Formula  Symmetry  Case  Functional  Remark  Result
CaMg4Ga2  Cmmm  -  r²SCAN  metallic, and in good metals electrons carry most of the heat  Pugh's ratio B/G 1.64; longitudinal wave velocity 5.27 km s⁻¹; shear-wave speed c_s 3.06 km s⁻¹; Debye-averaged speed of sound 3.39 km s⁻¹; θ_Debye 357 K; amorphous limit of the lattice thermal conductivity 0.79 W/(m·K)
Zr in place of Pt at the interface of PtSi(001) on Si(001)  -  0.84×10¹⁴ per cm²  r²SCAN  an idealized interface; this method failed its lab check  E_rel of an interstitial in bulk Si vs. the main interface site 4.16 eV; ΔE_site (Pt-substitutional, at interface, main interface site = 0) 0.85 eV; ΔE vs. main interface site (Pt site, 3rd atomic layer of PtSi) 0.30 eV; total energy with the impurity replacing Pt in the fourth atomic layer of PtSi minus that with it at the main interface site 0.00 eV; energy at the Pt site in bulk PtSi relative to the main interface site 1.61 eV
cubic ZnTe  -  pair made of a vacancy on the tellurium sublattice and a substitutional aluminum impurity at the zinc site (VTe–AlZn)  HSE06  Al_Zn–v_Te can rearrange into a lower defect; v_Te can rearrange into a lower defect  pair binding energy for Al_Zn (q = +1) + V_Te (q = +2) -> (Al_Zn-V_Te) (q = +3) (positive if bound) -1.18 eV; pair binding energy for Al_Zn (q = +1) + V_Te (q = 0) -> (Al_Zn-V_Te) (q = +1) (positive if bound) 0.14 eV
CaAl2Ge2O8  P-3  conduction electrons  HSE06 with spin–orbit coupling  -  absolute Seebeck coefficient S(T = 300 K) at doping level N = 1e+18 cm⁻³ -388 μV/K; absolute Seebeck coefficient S(T = 300 K) at doping level N = 1e+19 cm⁻³ -199 μV/K; absolute Seebeck coefficient S(T = 300 K) at doping level N = 1e+20 cm⁻³ -61 μV/K
Cd2SnS4  I-4  -  r²SCAN+rVV10  -  E_form -0.63 eV per atom
Sr2CoRh2  P-3m1  double counting: fixed, bands: pbesol, kelvin: 600  PBEsol+DMFT at 600 K with a fixed double counting, paramagnetic  -  charge gap of the paramagnetic DMFT solution 0.0 eV; DMFT quasiparticle mass enhancement m*/m_b 4.00; Sommerfeld coefficient γ per formula unit from DMFT 60.2 mJ/(mol K²); maximum persistent local magnetic moment along one axis in the paramagnetic state (DMFT) 1.61 μ_B; largest equal-time local moment ⟨m_z²⟩^(1/2) from dynamical mean-field theory (DMFT) 1.89 μ_B
ZrAl8C7  R-3m  dilute substitutional oxygen impurity at the carbon site (OC)  r²SCAN  with a chemical potential of 0.0 eV for the replaced atom  solution energy relative to the elemental solute -5.40 eV
La6RhIrIn2  R-3  -  r²SCAN  -  computed energy gap including spin-orbit interaction 0.00 eV
chalcopyrite CdSnP2  I-42d  electrons  HSE06 with spin–orbit coupling  -  absolute Seebeck coefficient S(T = 600 K) at doping level N = 1e+18 cm⁻³ -286 μV/K; absolute Seebeck coefficient S(T = 600 K) at doping level N = 1e+19 cm⁻³ -120 μV/K
Ca4Pt  Pm-3m  -  r²SCAN  -  N(E_F) 0.61 per eV per atom
CsMn2F6  Imma  -  r²SCAN+U  -  300 K effective density of valence-band states N_V 1.1e+19 per cm³; energy separation to the next valence band of the same spin 0.32 eV
LiLaGe2  Pnma  -  r²SCAN  -  temperature coefficient of resistance (TCR) at room temperature 0.36 % per K; 77 K resistivity 14 μΩ cm; electrical resistivity ρ at room temperature of a 8 nm wire oriented along the most favourable of the three axes 72 μΩ cm; current-weighted electron mean free path at room temperature 5.9 nm; τ_Drude (300 K) 14 fs; electronic contribution to the thermal conductivity at room temperature (Wiedemann–Franz law) 8.8 W/(m·K)
Ra4SrBr10  I4/m  -  r²SCAN+rVV10  -  E_hull 32 meV per atom; cohesive energy 4.03 eV per atom; density 5.11 g/cm3; ΔE_f with SOC -2.458 eV per atom
Ag2ZnSiTe4  I-4  -  strained cells' levels (r²SCAN, without spin-orbit coupling)  -  CBM deformation potential E_def 5.1 eV
MoO2  Pbcn  -  LAK  doubtful: it includes the strain energy of another functional's geometry  energy difference ΔE with respect to the Pa-3 phase -40.80 meV per atom
Sn5BiSb4  I4/mmm  -  r²SCAN+rVV10  -  5s orbital population per Sn atom (occupied states) 1.6; centre of gravity of the occupied Sn 5s states with respect to the Fermi energy -6.87 eV; 5p orbital population per Sn atom (occupied states) 2.3; centre of gravity of the occupied Sn 5p states with respect to the Fermi energy -3.40 eV; 6s orbital population per Bi atom (occupied states) 1.7; centre of gravity of the occupied Bi 6s states with respect to the Fermi energy -10.94 eV
La2Co2Ge2C  C2/m  -  r²SCAN  metallic, and in good metals electrons carry most of the heat  Pugh's ratio B/G 1.85; longitudinal wave velocity 4.66 km s⁻¹; shear-wave speed c_s 2.61 km s⁻¹; Debye-averaged speed of sound 2.90 km s⁻¹; θ_Debye 327 K; amorphous limit of the lattice thermal conductivity 0.79 W/(m·K)
CrNbMoO6  C2/c  -  r²SCAN+U  -  G-modulus 92.2 GPa; Young's modulus 243 GPa; Poisson ratio 0.32; density 5.67 g/cm3; inverse volume compressibility 221 GPa; A^U 0.49
MgTe  R-3m  at 600 K  r²SCAN+rVV10  -  lattice thermal conductivity (κ_l) along [100] 4.0 W/(m·K); κ_L along b 4.0 W/(m·K); lattice thermal conductivity along [001] 0.66 W/(m·K)
half-Heusler TiNiSn  -  -  PBEsol  doubtful  average ε_∞ 23.57; polarization-averaged long-wavelength refractive index 4.855
Na3ScMo2O6  C2/m  -  r²SCAN+U  -  closest Sc–O contact distance 2.13 Å; closest Mo–O contact distance 2.16 Å; closest Na–O contact distance 2.39 Å
NOClF4  I4cm  at 1 GPa  HSE06+D3  -  lattice parameter along the a axis 6.028 Å; cell length c 10.54 Å; density 2.452 g/cm3; average nearest-neighbor distance 1.576 Å; minimum first-shell distance around O 1.086 Å; longest O–neighbour distance in the first coordination sphere 1.086 Å
Ni2Ga  P63/mmc  (10-10) surface, ending in NiGa over 2 Ni  r²SCAN  -  outward relaxation of surface Ni atoms relative to the slab center -0.06 Å; outward relaxation of surface Ga atoms relative to the slab center 0.00 Å
AgPuSe2  P-421m  -  r²SCAN+rVV10  -  occupied Se 4p band centre relative to the VBM -2.96 eV